DFT results

At the PBEsol level, ZrNbW2N2 [Amm2] shows a volume of 13.3 Å³/atom.

At the r2SCAN+rVV10 with HSE06 band edges level, a ScAl3 (100) contact on SrBi2Ta2O9 (100) (remark: this method failed a lab check: a barrier's change between two metals on one substrate) shows an electron barrier of 1.15 eV and a hole barrier of 2.59 eV.

At the r²SCAN level, Ba3Ni2P4 [C2/m, no. 12] shows a permittivity at 633 nm (ε1) of 4.1 and a permittivity at 633 nm (ε2) of 7.0.

According to r²SCAN, Ba4YCu3O9 [Pm-3n] has a shear modulus of 57.3 GPa, a Young's modulus of 148 GPa, a Poisson ratio of 0.29, a density of 6.15 g/cm³, a hydrostatic bulk modulus of 117 GPa and a universal anisotropy index of 0.29.

According to r²SCAN, Sc2AlN [P63/mmc, no. 194] has a shear modulus of 83 GPa and a Young's modulus of 201 GPa.

According to r²SCAN, TaTiNb5Pd [Immm, no. 71] has a lattice constant a of 6.479 Å, a lattice constant b of 6.512 Å, a lattice constant c of 6.575 Å, a density of 9.575 g/cm³ and a mean distance to the nearest neighbour of 2.824 Å.

According to r²SCAN, TlThF5 [P21/c, no. 14] has a volume of 16.5 Å³/atom.

At the r2SCAN+rVV10 level, AgIn3P2Te2 [P-4m2, no. 115] shows an energy of formation of -0.31 eV/atom.

At the r²SCAN level, the (100) surface of Ta5Mo2 [I4/mmm] (4.8 Å film) (remark: doubtful) shows a density of states within about 0.2 eV of the Fermi level of 0.965 states/eV per atom.

According to PBEsol+DMFT, Sr8NbRuO12 [R-3] has a largest lasting moment of a d shell in the paramagnet of 0.918 μB and a largest instantaneous moment of a d shell of 1.383 μB.

At the r²SCAN level, NiPtAl [I4mm, no. 107] shows a plasma frequency of 5.88 eV, a rms Fermi velocity of 6.50 ×10⁵ m/s, a resistivity times mean free path of 9.74 ×10⁻¹⁶ Ω m², a lowest plasma frequency of 5.81 eV, a highest plasma frequency of 6.02 eV and a resistivity times mean free path along best axis of 9.71 ×10⁻¹⁶ Ω m².

At the Stillinger-Weber (force field) level, Hg2Cd3S5 [R3m, no. 160] shows a volume of 25.0 Å³/atom.

According to r²SCAN, TaNb2Pd [P4mm, no. 99] has an interband ε2 (0.5 eV) of 83, an interband ε2 (0.75 eV) of 51, an interband ε2 (1 eV) of 54, an interband ε2 (1.25 eV) of 40, an interband ε2 (1.5 eV) of 35 and an interband ε2 (2 eV) of 31.

According to r²SCAN, Mg5Zr3 [I4/mmm] (-1.5% biaxial strain in the (001) plane) has a strain normal to the (001) plane of 2.097 %.

According to LDA, the (11-20) surface of GaB2P2Sb [P3m1, no. 156] (7.2-Å-thick slab) (remark: doubtful: it includes the strain energy of another functional's geometry) has a surface energy of 0.98 J/m2.

At the r²SCAN level, Co3Ni [P63/mmc] shows a permittivity at 633 nm (ε1) of -13 and a permittivity at 633 nm (ε2) of 38.

According to r2SCAN+rVV10 shifted to the HSE06 gap, Cs4RbKSb2 [P-6m2] has a computed onset above band gap of 0.39 eV, an onset of direct absorption at 10 per μm of 1.64 eV, a direct absorption at 589 nm of 46 per μm and an efficiency of an ideal solar cell 0.5 μm thick by direct absorption of 17.6 %.

According to r2SCAN with HSE06 band edges, a vacancy on the O sublattice (VO) in SrY2O4 [Fd-3m, no. 227] (remark: further charges may be stable) has a zero phonon line (electron capture at charge +2) of 2.73 eV, a relaxation energy (electron capture at charge +2) of 0.83 eV, a mean phonon energy (electron capture at charge +2) of 47 meV, a lower bound on the Huang Rhys factor (electron capture at charge +2) of 17.6, a classical barrier to nonradiative capture (electron capture at charge +2) of 1.07 eV and an emission peak if radiative (electron capture at charge +2) of 1.89 eV.

At the LDA level, a dilute Al impurity in V2C [Pbcn, no. 60] shows a heat of solution of Al of 1.05 eV, a heat of solution of Al at saturation of 1.83 eV and a change of volume by one atom of Al of 0.9 Å³.

According to r2SCAN+rVV10, ScInTe2 [R3m, no. 160] has a nearest neighbours (Sc–Te) of 2.93 Å and a nearest neighbours (In–Te) of 3.37 Å.

At the r²SCAN level, ScCu2Al2 [I4/mmm, no. 139] shows a resistivity times mean free path along worst axis of 14.5 ×10⁻¹⁶ Ω m².

According to r2SCAN+rVV10, Sr3BiN [P63/mmc] has a mean phonon frequency (Sr) of 119 cm-1, a mean phonon frequency (Bi) of 58 cm-1 and a mean phonon frequency (N) of 378 cm-1.

According to r²SCAN, BaRuV2O8 [P-3, no. 147] has an energy of formation of -2.39 eV/atom.

At the HSE06 with spin–orbit coupling level, the junction between Mg0.5625Hg0.4375Se and CdSe0.4375S0.5625, pseudomorphic on GaSb(110) shows an electron barrier from the first layer into the second of -0.023 eV, a hole barrier from the first layer into the second of 0.101 eV, a computed first layer's gap of 1.479 eV and a computed second layer's gap of 1.557 eV.

According to r²SCAN, PrNi2Sb2 [P4/nmm] has a density of 8.36 g/cm³, an energy above competing phases of -7 meV/atom and a states at Fermi level of 0.41 per eV per atom.

At the r²SCAN level, TaNb2 [I4/mmm, no. 139] shows a shear modulus of 40.7 GPa, a Young's modulus of 114 GPa, a Poisson ratio of 0.40, a density of 11.3 g/cm³, a hydrostatic bulk modulus of 185 GPa and a universal anisotropy index of 0.64.

At the r2SCAN with HSE06 band edges level, Al on Zn's site in BaZn2(AsO4)2 [P21/c] (site 4e at 0.08 0.69 0.06, in the growth that favours it most) shows a formation energy with Fermi level at valence band top (charge +1) of -2.93 eV and a formation energy with Fermi level at valence band top (charge -1) of 5.55 eV.

According to AM05, Ta at the Mo position (TaMo) in gamma-MoC [P-6m2, no. 187] (1 out of 18) (remark: doubtful: it includes the strain energy of another functional's geometry) has a substitution energy of -0.07 eV.

At the PBEsol level, Ta3Mn8Zn [P3m1, no. 156] shows an energy of formation of -0.22 eV/atom.

According to r2SCAN+rVV10, amorphous Zn50Ga27Si17Ge6 oxide (remark: a learned potential made the glass; this method failed its lab check; its conductivities tend to be low) has a Allen-Feldman thermal conductivity (600 K) of 0.785 W/(m K).

According to HSE06, Fe at the Ga position (FeGa) in SrLaGaO4 [I4mm, no. 107] has a transition level above valence band (+2/+1) of 0.86 eV, a transition level below conduction band (+2/+1) of 3.92 eV, a transition level above valence band (+1/0) of 1.24 eV, a transition level below conduction band (+1/0) of 3.55 eV, a transition level above valence band (0/-1) of 3.57 eV and a transition level below conduction band (0/-1) of 1.21 eV.

At the r²SCAN level, Sn4SiGe5 [Cm] shows a mean distance from Si to its 4 nearest neighbours of 2.510 Å and a mean distance from Ge to its 4 nearest neighbours of 2.551 Å.